Simulation summary

Compound  Symmetry  Method  Result
In3AgP2Te2  P-4m2  r2SCAN+rVV10  average self-force constant of Ag 58 N/m; average self-force constant of In 128 N/m; average self-force constant of P 153 N/m; average self-force constant of Te 119 N/m
(NH4)2SrFe(CN)6·2H2O  C2/c  r2SCAN+rVV10  average self-force constant of Sr 109 N/m; average self-force constant of Fe 612 N/m; average self-force constant of C 703 N/m; average self-force constant of O 581 N/m; average self-force constant of N 707 N/m; average self-force constant of H 268 N/m
TaLaCa2N4  Pmn2_1  DFT-r2SCAN  average self-force constant of Ca 140 N/m; average self-force constant of La 185 N/m; average self-force constant of Ta 596 N/m; average self-force constant of N 206 N/m
strontium gallium tantalate (Sr2GaTaO6)  C2/m  DFT-r2SCAN  average self-force constant of Sr 104 N/m; average self-force constant of Ga 265 N/m; average self-force constant of Ta 538 N/m; average self-force constant of O 203 N/m
NiErSi3  Cmmm  DFT-r2SCAN  average self-force constant of Er 143 N/m; average self-force constant of Ni 207 N/m; average self-force constant of Si 169 N/m
Pb2LiNa3O6  C2/m  DFT-r2SCAN  average self-force constant of Na 60 N/m; average self-force constant of Li 31 N/m; average self-force constant of Pb 341 N/m; average self-force constant of O 140 N/m
Ba2Ge2Se5  Pnma  r2SCAN+rVV10  average self-force constant of Ba 58 N/m; average self-force constant of Ge 159 N/m; average self-force constant of Se 94 N/m
V4SrO9  P4/n  r2SCAN+U  average self-force constant of Sr 121 N/m; average self-force constant of V 569 N/m; average self-force constant of O 250 N/m
MgTi2O10P2  P2_1/c  DFT-r2SCAN  average self-force constant of Mg 175 N/m; average self-force constant of Ti 446 N/m; average self-force constant of P 1002 N/m; average self-force constant of O 337 N/m
CuYF5  C2/c  DFT-r2SCAN  average self-force constant of Y 275 N/m; average self-force constant of Cu 243 N/m; average self-force constant of F 112 N/m
TlPt5Si  P4/mmm  DFT-r2SCAN  average self-force constant of Pt 146 N/m; average self-force constant of Tl 132 N/m; average self-force constant of Si 189 N/m
KErO2  R-3m  DFT-r2SCAN  average self-force constant of K 55 N/m; average self-force constant of Er 246 N/m; average self-force constant of O 139 N/m
InTiF6  P-1  r2SCAN+U  average self-force constant of In 338 N/m; average self-force constant of Ti 357 N/m; average self-force constant of F 118 N/m
Pt2CsSe3  R-3m  r2SCAN+rVV10  average self-force constant of Cs 26 N/m; average self-force constant of Pt 236 N/m; average self-force constant of Se 162 N/m
A15 V3Au  Pm-3n  DFT-r2SCAN  average self-force constant of V 127 N/m; average self-force constant of Au 192 N/m
MgCrVS4  Imma  DFT-r2SCAN  average self-force constant of Mg 112 N/m; average self-force constant of Cr 185 N/m; average self-force constant of V 138 N/m; average self-force constant of S 138 N/m